{"compound": "PdNiO2", "space_group": "Pmmm", "system": "temperature: 300", "method": "r2SCAN+U", "four-phonon scattering fraction for heat-carrying modes at 300 K from the Boltzmann transport equation with r2SCAN+U [%]": 5.0, "phonon mean free path at 50% cumulative lattice thermal conductivity at 300 K (BTE, r2SCAN+U) [nm]": 147.3, "r2SCAN+U isotope effect P = κ_pure/κ_nat − 1 on the lattice thermal conductivity at 300 K [%]": 13.9}